Calculated properties

## Cu2Sb-type manganese aluminum germanide
PBE results
unit cell volume: 89.78 Å³
number of formula units Z: 2

## B2 NiAl in Pm-3m
EAM (force field) results
volume of the conventional unit cell: 26.65 Å³
number of atoms in the cell: 2
volume per atom: 13.32 Å³

## rhombohedral CaCrF<sub>6</sub> in R-3m
mBEEF results
volume of the unit cell (hexagonal axes, Z = 3): 285.3 Å³

## LuNi2 Laves phase in Fd-3m
PBEsol results
unit-cell volume: 338.7 Å³
number of atoms in the cell: 24

## monoclinic C<sub>24</sub>H<sub>16</sub>N<sub>2</sub> in P2<sub>1</sub>/c
r2SCAN+rVV10 results
unit-cell volume: 762.7 Å³
number of formula units Z: 2
volume per atom: 9.080 Å³

## monoclinic Ni<sub>2</sub>SiTe<sub>4</sub> in Pm
r2SCAN+rVV10 results
cell volume V (Z = 6): 964.3 Å³
volume per atom: 22.96 Å³

## cubic CoGaGe in F-43m
r2SCAN results
conventional cell volume (12 atoms): 174.2 Å³

## rhombohedral Bi<sub>6</sub>O<sub>12</sub>W in R-3
PET-OMat-S (machine-learned potential) results
volume of the unit cell (hexagonal axes, 57 atoms): 899.2 Å³

## cubic Ni<sub>9</sub>S<sub>2</sub>Se<sub>6</sub> in Fm-3m
PBE results
volume of the unit cell (Z = 4): 1131 Å³

## Hf6W3Pd2Au in Cmmm
PET-MAD-S 1.6 (machine-learned potential) results
unit-cell volume (Z = 2): 440.2 Å³

## SnTiO3 in R-3
PET-OMat-S (machine-learned potential) results
volume of the conventional unit cell (hexagonal axes): 474.3 Å³
number of formula units Z: 6

## orthorhombic BeLaN in Cmcm
optB86b-vdW results
unit cell volume: 194.0 Å³
number of atoms in the cell: 12